Within r2SCAN+rVV10, Im-3m Fe(111) on P63/mmc MoTe2(0001) is found to have a shortest interatomic distance across the interface of 2.47 Å and an interface dipole (ID) of -0.42 eV. A P-on-S substitution (next to 2 Sc and 1 Ta) in S$_4$ScTa [P2/m] (1/16 substitution) was studied in LDA, where its computed HOMO-LUMO gap equals 0.000 eV. Within r2SCANh, CrO$_4$Ti [I4$_1$md] is found to have a ΔH$_f$ of -2.69 eV atom⁻¹. Within r2SCAN+rVV10, Br$_3$Cs$_2$HgI [P2$_1$/m] is found to have a ΔE$_{hull}$ of 6 meV per atom, a cohesive energy of the solid of 2.55 eV atom⁻¹, a density of 4.84 g/cm3 and an E$_{form}$ (SOC) of -1.379 eV atom⁻¹. Within r2SCAN+rVV10, NaInThBr6 [P-31c] is found to have a 5s orbital population per In atom (occupied states) of 1.9, an occupied In 5s band centre relative to the VBM of -2.29 eV, a 5p orbital population per In atom (occupied states) of 0.8, a 6d orbital population per Th atom (occupied states) of 2.1, a 5f orbital population per Th atom (occupied states) of 0.6 and an occupied Th 5f band centre relative to the VBM of -2.14 eV. The (31-2) surface of TlBa2NbO6 [C2/m] was studied in r²SCAN, where its surface formation energy equals 1.02 J m⁻². Within r²SCAN, V2CrPd6 [Fmmm] is found to have a mean atomic volume of 14.6 Å³ per atom. Ga$_4$Pd$_3$Y$_2$Zn [P$\bar{4}$m2] was studied in r²SCAN, where its hyperbolic window width equals 0.00 eV and its mean interband ε″ (800–2500 nm) equals 36. Within r2SCAN+rVV10, BaOSb$_2$Sr$_3$ [I4mm] (temperature: 600 K) is found to have a v$_{median}$ of heat carriers along the axis of smallest κ of 1.8 km/s and a τ$_{median}$ of heat carriers along the axis of smallest κ of 15 ps. Within GGA-PBEsol, Ba$_2$FInO$_3$ [P4/nmm] (+2% equibiaxial strain in (001), other strain components zero) is found to have a static ε$_r$ of 40.2. Within SevenNet-l3i5 (machine-learned potential), GaRu$_8$ [I4/mmm] is found to have a softest optical mode frequency at q = 0 (negative if unstable) of 89.75 1/cm. Within r²SCAN, Mo$_8$NbW$_3$ [Cmmm] is found to have a real part of the dielectric constant at a wavelength of 633 nm of -0.28 and an imaginary part of the dielectric constant at a wavelength of 633 nm of 31. Within r²SCAN, RbYbO2 [R-3m] is found to have a depth of the opposite-spin VBM below the overall VBM of 0.48 eV and an opposite-spin conduction band edge above the CBM of 2.55 eV. Within HSE, a neutral Ag vacancy defect (next to 6 Ag and 6 Cu) in Ag$_7$Cu$_2$ [R$\bar{3}$] (supercell of 36 atoms) (remark: doubtful) is found to have a DOS within ~0.4 eV of E$_F$ of 0.209 states/eV per atom. Within r2SCAN+rVV10, BaGe$_2$S$_5$ [Fd$\bar{3}$m] is found to have a magnitude of C$_Q$(Ge) of 24.1 MHz and a highest-frequency Ge NQR line of 4.01 MHz. Within r²SCAN, Al$_2$N$_3$W [P3m1] (remark: the magnetic order is undecided) is found to have a maximum on-site magnetic moment of 0.47 Bohr magnetons, a volume magnetization μ$_{0M}$ of 0.00 T, a Fermi-level spin polarization magnitude of 0.00 % and a FM stabilisation energy against the most favourable competing order of -2 meV per magnetic atom. Within EV93, Ca$_2$F$_8$Ge [C2/m] (in the unit cell of Sr$_2$GeF$_8$) is found to have a computed minimum direct energy gap of 5.638 eV. Al$_3$Bi$_2$Mg$_6$SbTe$_6$ [P31m] (start: r²SCAN, carriers: holes) was studied in G0W0 from r2SCAN, with spin-orbit coupling where it matters, averaged at 300 K, over all directions, where its ⟨m$_h$*⟩ (G₀W₀) equals 0.22 m0. Within r²SCAN, IrNi$_2$Pd [Pmmm] is found to have a V$_{zz}$ at the Ni nucleus of 1.70 ×10²¹ V/m², an EFG asymmetry parameter η at the Ni site of 0.33, a magnitude of C$_Q$(Ni) of 6.67 MHz, a highest-frequency Ni NQR line of 3.39 MHz and a V$_{zz}$ at the Pd nucleus of 1.46 ×10²¹ V/m². BaPdSr [Imma] was studied in r²SCAN, where its free-carrier plasma frequency equals 2.22 eV, its root mean square (RMS) electron velocity on the Fermi surface equals 3.77 ×10⁵ m/s, its electrical resistivity times electron MFP equals 40.4 ×10⁻¹⁶ Ω m², its ω$_p$,min equals 2.07 eV, its highest plasma frequency ω$_p$ in any direction equals 2.43 eV and its product of bulk resistivity and mean free path (ρ$_{0λ}$) along the optimal axis equals 33.8 ×10⁻¹⁶ Ω m². Al$_5$Co$_4$Si [C2/m] was studied in r²SCAN, where its real part of the dielectric constant at a wavelength of 633 nm equals -4.2 and its imaginary part of the dielectric constant at a wavelength of 633 nm equals 11. amorphous Hf76Sc18Zr6 oxide was studied in r2SCAN+rVV10 (remark: a learned potential made the glass), where its density equals 8.514 g/cm3, its Young's modulus E equals 143.883 GPa, its mean cation coordination number equals 6.461, its average bond length d$_{avg}$ equals 2.114 Å and its ΔE$_{form}$ equals -3.741 eV atom⁻¹. Within HSE, a defect pair of an Y-on-Al substitution and a N vacancy defect in wurtzite AlN [P6$_3$mc] is found to have a net spin moment at charge +3 of 0 Bohr magnetons, a net spin moment at charge +2 of 1 Bohr magnetons, a net spin moment at charge +1 of 0 Bohr magnetons, a net spin moment at charge 0 of 1 Bohr magnetons and a net spin moment at charge -2 of 1 Bohr magnetons. Rb2KCaBr5 [Immm] was studied in HSE, where its computed minimum vertical gap between the valence and conduction bands equals 4.88 eV and its computed band gap with SOC equals 4.82 eV. Ga$_2$Rh$_4$YZn [P4/mmm] was studied in r²SCAN, where its free-carrier plasma frequency equals 3.60 eV, its root mean square (RMS) electron velocity on the Fermi surface equals 6.15 ×10⁵ m/s, its electrical resistivity times electron MFP equals 26.2 ×10⁻¹⁶ Ω m², its ω$_p$,min equals 3.52 eV, its highest plasma frequency ω$_p$ in any direction equals 3.65 eV and its product of bulk resistivity and mean free path (ρ$_{0λ}$) along the optimal axis equals 25.7 ×10⁻¹⁶ Ω m². The (010) surface plane of Pd$_3$Rb$_2$S$_4$ [Fddd] (film thickness 5.4 Å) was studied in HSE03, where its computed E$_{gap}$ equals 0.46 eV. C$_2$MgSSc$_4$ [P$\bar{6}$m2] was studied in r²SCAN, where its Sc 3d contribution to N(E$_F$) in states per eV per Sc atom equals 0.41, its C 2p contribution to N(E$_F$) in states per eV per C atom equals 0.041 and its S 3p contribution to N(E$_F$) in states per eV per S atom equals 0.019. BaIrO$_3$ [C2/c] was studied in r²SCAN, where its Bader volume averaged over Ba sites equals 21.4 Å^3, its Bader volume averaged over Ir sites equals 12.2 Å^3 and its Bader volume averaged over O sites equals 11.6 Å^3. amorphous Al$_{0.53}$Hf$_{0.47}$O$_{0.832}$N$_{0.602}$ was studied in r2SCAN+rVV10 (remark: a learned potential made the glass), where its glass-limit thermal conductivity at 300 K from Cahill's formula equals 1.1 W/(m·K), its Cahill minimum lattice thermal conductivity κ$_{min}$ at high temperature equals 1.3 W/(m·K), its longitudinal acoustic velocity equals 5.81 km/s and its v$_T$ equals 3.09 km/s. Within r²SCAN, amorphous Sb$_{31}$As$_{12}$Se$_{52}$Te$_5$ (remark: a learned potential made the glass) is found to have a dielectric constant κ (static) of 25.903. Within r2SCAN+rVV10, B$_3$Cl$_6$N$_3$ [R3] is found to have a ΔE$_{hull}$ of 309 meV per atom, a cohesive energy of the solid of 4.15 eV atom⁻¹ and a density of 2.19 g/cm3. BiPSSr$_4$ [I4mm] (at 1 GPa) was studied in v2-sregTM, where its electron effective mass equals 0.13 m0.